Computed values

Q: What does r2SCAN give for Ba₂Pt₆AsP [R-3m]?
A: The permittivity at 633 nm (ε1) is 1.7 and the permittivity at 633 nm (ε2) is 18.